Simulation summary

C11H21NO7 (P21); r2SCAN+rVV10 shifted to the HSE06 gap; onset of direct absorption at 1 per μm: 5.99 eV; theoretical onset above band gap: 0.56 eV; onset of direct absorption at 10 per μm: 6.57 eV; direct absorption at 589 nm: 0.00 per μm; efficiency of an ideal solar cell 0.5 μm thick by direct absorption: 0.0 %